DFT results

YAgCs2Cl6 [Fm-3m] was studied in r²SCAN+rVV10, where its computed direct-gap volume deformation potential a_V equals 2.64 eV and its bulk modulus B equals 31.6 GPa.

Within r²SCAN, Mo3VGaS8 [R3m] is found to have an average vanadium spin moment with its induced spin polarisation included of 2 μB.

TlLi2NaCl6 [R3] was studied in HSE06, where its computed bandgap equals 3.55 eV.

Within r²SCAN, the 121Sb Mössbauer spectrum of PtRh2Sb [Immm] is found to have a chemical isomer shift of antimony with respect to InSb of 2.63 mm/s, a quadrupolar coupling constant at the Sb nucleus of -5.59 mm/s, a principal component of the electric field gradient at the antimony site of 12.8 ×10²¹ V/m² and an asymmetry parameter η of the Sb EFG tensor of 0.35.